Computed values

Q: What does r2SCAN meta-GGA give for B2GaV5 (#140)?
A: The mean interband ε″ (800–2500 nm) is 41.

Q: What does r2SCAN+rVV10 give for Ag4Bi3GeTe8 (R-3m)?
A: The mean interband ε″ (800–2500 nm) is 7.0.

Task: estimate the r2SCAN meta-GGA result for Ag6ZnGa2 (C2/m).
Answer: mean interband ε″ (800–2500 nm) 50

Task: estimate the r2SCAN meta-GGA result for GeInLa (#63).
Answer: mean interband ε″ (800–2500 nm) 22

Task: estimate the r2SCAN meta-GGA result for CaCo2Si (#166).
Answer: mean interband ε″ (800–2500 nm) 13

Q: What does r2SCAN+rVV10 give for As2BiTeY4 (#10)?
A: The mean interband ε″ (800–2500 nm) is 2.9.

Q: What does r2SCAN meta-GGA give for Ag3Mg4Sn (#166)?
A: The mean interband ε″ (800–2500 nm) is 39.

Q: What does r2SCAN meta-GGA give for AsCu2SSe2 (#36)?
A: The mean interband ε″ (800–2500 nm) is 5.8.

Q: What does r2SCAN+rVV10 give for Ac4SiS3 (I4/mmm)?
A: The mean interband ε″ (800–2500 nm) is 6.8.

Task: estimate the r2SCAN meta-GGA result for Hf4AlAsN2 (P-6m2).
Answer: mean interband ε″ (800–2500 nm) 33

Task: estimate the r2SCAN meta-GGA result for La3Pd5 (#63).
Answer: mean interband ε″ (800–2500 nm) 34

Task: estimate the r2SCAN+rVV10 result for I2PZr2 (#164).
Answer: mean interband ε″ (800–2500 nm) 6.3